Computed values

α-Sr2VO4 (I4/mmm), double counting: following, kelvin: 600 by PBEsol+DMFT at 600 K => magnetic-ion contribution to the states at the poorer edge of the DMFT gap (0 if there is no gap or a wide band sets it) 0.0 %, electronic heat capacity coefficient by DMFT 34.3 mJ/(mol K²)
Ni4Sb (I4/m), double counting: fixed, kelvin: 600 by PBEsol+DMFT at 600 K with a fixed double counting => magnetic-ion contribution to the states at the poorer edge of the DMFT gap (0 if there is no gap or a wide band sets it) 0.0 %, electronic heat capacity coefficient by DMFT 14.5 mJ/(mol K²)
Ti5Sn2Si (I4/mcm), double counting: fixed, kelvin: 600 by PBEsol+DMFT at 600 K with a fixed double counting => magnetic-ion contribution to the states at the poorer edge of the DMFT gap (0 if there is no gap or a wide band sets it) 0.0 %, electronic heat capacity coefficient by DMFT 16.8 mJ/(mol K²)
LiV2O4 (Fd-3m), double counting: following, kelvin: 600 by PBEsol+DMFT at 600 K => magnetic-ion contribution to the states at the poorer edge of the DMFT gap (0 if there is no gap or a wide band sets it) 0.0 %, electronic heat capacity coefficient by DMFT 186.9 mJ/(mol K²) [experimental value: LiV2O4 (spinel, Fd-3m): Sommerfeld coefficient 399 mJ/(mol K²) (approximate, low temperature)]
CsNi2S2 (I4/mmm), double counting: fixed, kelvin: 600 by PBEsol+DMFT at 600 K with a fixed double counting => magnetic-ion contribution to the states at the poorer edge of the DMFT gap (0 if there is no gap or a wide band sets it) 0.0 %, electronic heat capacity coefficient by DMFT 26.0 mJ/(mol K²)
ScTiO3 (R3c), double counting: following, kelvin: 600 by PBEsol+DMFT at 600 K => magnetic-ion contribution to the states at the poorer edge of the DMFT gap (0 if there is no gap or a wide band sets it) 0.0 %, electronic heat capacity coefficient by DMFT 38.0 mJ/(mol K²)
CoS2 (Pa-3), double counting: fixed, kelvin: 600 by PBEsol+DMFT at 600 K with a fixed double counting => magnetic-ion contribution to the states at the poorer edge of the DMFT gap (0 if there is no gap or a wide band sets it) 0.0 %, electronic heat capacity coefficient by DMFT 17.4 mJ/(mol K²) [experimental value: CoS2 (Pa-3): Sommerfeld coefficient 21.6 mJ/(mol K²) (single crystal)]
V2P (Pmmn), double counting: fixed, kelvin: 600 by PBEsol+DMFT at 600 K with a fixed double counting => magnetic-ion contribution to the states at the poorer edge of the DMFT gap (0 if there is no gap or a wide band sets it) 0.0 %, electronic heat capacity coefficient by DMFT 11.4 mJ/(mol K²)
CaNi5 (P6/mmm), double counting: fixed, kelvin: 600 by PBEsol+DMFT at 600 K with a fixed double counting => magnetic-ion contribution to the states at the poorer edge of the DMFT gap (0 if there is no gap or a wide band sets it) 0.0 %, electronic heat capacity coefficient by DMFT 42.6 mJ/(mol K²)
LaCoBr (P-3m1), double counting: following, kelvin: 600 by PBEsol+DMFT at 600 K => magnetic-ion contribution to the states at the poorer edge of the DMFT gap (0 if there is no gap or a wide band sets it) 0.0 %, electronic heat capacity coefficient by DMFT 14.1 mJ/(mol K²)
1T-VS2 (P-3m1), double counting: fixed, kelvin: 600 by PBEsol+DMFT at 600 K with a fixed double counting => magnetic-ion contribution to the states at the poorer edge of the DMFT gap (0 if there is no gap or a wide band sets it) 0.0 %, electronic heat capacity coefficient by DMFT 11.4 mJ/(mol K²)
VSeS (P2_1/m), double counting: fixed, kelvin: 600 by PBEsol+DMFT at 600 K with a fixed double counting => magnetic-ion contribution to the states at the poorer edge of the DMFT gap (0 if there is no gap or a wide band sets it) 0.0 %, electronic heat capacity coefficient by DMFT 17.4 mJ/(mol K²)